DFT results

Calculations on antiperovskite Ca₃BiN with Boltzmann equation in the hybrid HSE06 yield a proportion of lattice thermal conductivity due to interband phonon tunnelling at room temperature (Boltzmann transport, HSE06) of 5.35 %, a κL,max/κL,min at room temperature (HSE06, BTE) of 1.00, a smallest principal value of the HSE06 BTE lattice thermal conductivity tensor at room temperature of 5.24 W/(m·K), a mean relative phonon linewidth at room temperature (BTE, HSE06) of 2.05 %, a mean phonon thermal conductivity at room temperature from Boltzmann transport with the HSE06 hybrid functional of 5.24 W/(m·K) and an average lattice thermal conductivity at room temperature for a grain size of 50 nm (HSE06) of 3.4 W/(m·K). Calculations on Sr₃Al₂As₄ [C2/c] with Boltzmann equation in the hybrid HSE06 yield a proportion of lattice thermal conductivity due to interband phonon tunnelling at room temperature (Boltzmann transport, HSE06) of 10.18 %, a κL,max/κL,min at room temperature (HSE06, BTE) of 1.30, a smallest principal value of the HSE06 BTE lattice thermal conductivity tensor at room temperature of 1.41 W/(m·K), a mean relative phonon linewidth at room temperature (BTE, HSE06) of 1.50 % and an average lattice thermal conductivity at room temperature (HSE06) of 1.69 W/(m·K). With Boltzmann equation in the hybrid HSE06, we obtain for LaZnPO [R-3m] a proportion of lattice thermal conductivity due to interband phonon tunnelling at room temperature (Boltzmann transport, HSE06) of 1.93 %, a κL,max/κL,min at room temperature (HSE06, BTE) of 1.62, a smallest principal value of the HSE06 BTE lattice thermal conductivity tensor at room temperature of 6.18 W/(m·K), a mean relative phonon linewidth at room temperature (BTE, HSE06) of 2.32 % and an average lattice thermal conductivity at room temperature (HSE06) of 8.73 W/(m·K). Calculations on spinel MgCr₂S₄ with Boltzmann equation in the hybrid HSE06 yield a proportion of lattice thermal conductivity due to interband phonon tunnelling at room temperature (Boltzmann transport, HSE06) of 1.96 % and a mean relative phonon linewidth at room temperature (BTE, HSE06) of 0.41 %. With Boltzmann equation in the hybrid HSE06, we obtain for pyroxene-type BiGaO₃ a proportion of lattice thermal conductivity due to interband phonon tunnelling at room temperature (Boltzmann transport, HSE06) of 15.90 %, a κL,max/κL,min at room temperature (HSE06, BTE) of 2.60, a κL along the lowest-κL direction (HSE06, 300 K) of 1.66 W/(m·K), a mean relative phonon linewidth at room temperature (BTE, HSE06) of 2.72 % and a mean phonon thermal conductivity at room temperature from Boltzmann transport with the HSE06 hybrid functional of 2.92 W/(m·K).